Na$_2$NiHfO$_4$ (sodium nickel hafnium oxide) (space group P2/m) by harmonic phonons (r2SCAN+U, with PBEsol+U's Born charges) => ratio of the lowest phonon gap's upper edge to its lower (1 if there is no gap) by r2SCAN+U 1, zero-point energy by r2SCAN+U 58.0 meV per atom, vibrational entropy at 298 K by r2SCAN+U 164.8 J/(mol K), harmonic heat capacity at 298 K by r2SCAN+U 162.4 J/(mol K)